{"compound": "Y3Ni4B4N3", "space_group": "I4/mmm", "method": "r²SCAN", "Re εr at 633 nm wavelength": 3.8, "imaginary part of the dielectric function at 633 nm": 9.3}